| formula | space group | theory | result |
|---|---|---|---|
| Ca4PNBr2 | No. 10 | r2SCAN | m_h* (∥ b) 0.41 m_e; hole effective mass at 10° from [101] 8.7 m_e |
| CaRbSbBr6 | No. 149 | r2SCAN+rVV10 | hole effective mass in the ab plane 9.8 m_e; m_h* (∥ c) 6.4 m_e |